First-principles data

Task: estimate the r2SCAN+rVV10 result for Ti8Cr (I4/mmm).
Answer: unit cell volume (18 atoms) 295.2 Å³ and volume per atom 16.40 Å³

Q: What does r2SCAN+rVV10 give for Cs3ThU2Te6 (C2/m, No. 12)?
A: The cell volume is 969.4 Å³ and the number of formula units Z is 2.

Task: estimate the DFT (r2SCAN) result for Ba3Pd2Au2Ge4 (Immm, No. 71).
Answer: conventional cell volume 546.5 Å³, number of atoms in the cell 22 and volume per atom 24.84 Å³

Task: estimate the DFT (r2SCAN) result for NiAs-type MgS (P63/mmc).
Answer: cell volume 70.76 Å³, number of formula units Z 2 and volume per atom 17.69 Å³